formula, space group, method, remark, result
luzonite AlAs₄Ga₃, -, PBEsol+D3, -, cell volume 181.8 Å³; number of formula units Z 1
tetragonal Hf₃O₈Sn, "P4̄m2, No. 115", MACE-MPA-0 (machine-learned potential), -, cell volume 136.3 Å³; number of formula units Z 1
trigonal C₃Si, "P3m1, No. 156", RPBE, -, cell volume 33.39 Å³; number of atoms in the cell 4; volume per atom 8.348 Å³
W3CP, Cmcm, r2SCAN meta-GGA, -, cell volume (Z = 4) 256.2 Å³; volume per atom 12.81 Å³
orthorhombic CuNaO₃Ti, "Pnma, No. 62", r2SCAN meta-GGA, -, cell volume 294.5 Å³; number of atoms in the cell 24
K2GaAlO4, I-4, HSE06 hybrid DFT, -, cell volume 238.0 Å³; number of atoms in the cell 16
hexagonal C₃MoV₂, "P6₃/mmc, No. 194", r2SCAN meta-GGA, -, cell volume (12 atoms) 113.9 Å³
cubic Al₂BNi₆, "Fm3̄m, No. 225", r2SCAN meta-GGA, -, cell volume (Z = 4) 382.7 Å³
Li2SeCl6, P-31m, r2SCAN+rVV10, -, cell volume (Z = 1) 195.8 Å³
Ta3C2P, P63/mmc, HSE06 hybrid DFT, -, cell volume (12 atoms) 149.3 Å³; volume per atom 12.44 Å³
monoclinic Ba₂CaSr, "P2/m, No. 10", r2SCAN meta-GGA, -, cell volume 229.8 Å³; number of formula units Z 1
trigonal Bi₂CaZn₂, "P3̄m1, No. 164", PET-OMAD-S (machine-learned potential), -, cell volume (5 atoms) 133.3 Å³
tetragonal Ca₂CoNi₃Si₄, "P4̄m2, No. 115", r2SCAN meta-GGA, -, cell volume (Z = 1) 150.9 Å³
MgPt3, Fmmm, HSE06 hybrid DFT, -, cell volume (Z = 4) 245.0 Å³
monoclinic Fe₂La₃O₁₀, "C2/m, No. 12", r2SCAN meta-GGA, -, cell volume 383.1 Å³; number of formula units Z 2
Ag2AuSn5P6, I-42m, r2SCANh, -, cell volume (56 atoms) 1289 Å³; volume per atom 23.01 Å³
Fe5Al4Si, P4/mmm, revTPSS, -, cell volume (Z = 1) 112.0 Å³
chalcopyrite GaLiTe₂, -, r2SCAN meta-GGA, -, cell volume (Z = 4) 480.6 Å³
rhombohedral AgBiO₂, "R3̄m, No. 166", BLYP, -, "cell volume (hexagonal axes, Z = 3) 201.6 Å³; volume per atom 16.80 Å³"
RuIr3, Pm-3m, SevenNet-0 (machine-learned potential), -, cell volume 57.62 Å³; number of formula units Z 1; volume per atom 14.40 Å³
monoclinic AuCdClSe, "C2/m, No. 12", r2SCAN+rVV10, -, cell volume (16 atoms) 387.8 Å³
tetragonal NiPt₆Ru, "P4/mmm, No. 123", r2SCAN meta-GGA, doubtful, cell volume 117.8 Å³; number of atoms in the cell 8
Ca2MgSi2O7, P-421m, DFT-LDA, -, cell volume 291.5 Å³; number of formula units Z 2
tetragonal Ba₂O₃, "P4/nmm, No. 129", r2SCAN meta-GGA, -, cell volume (10 atoms) 186.8 Å³; volume per atom 18.68 Å³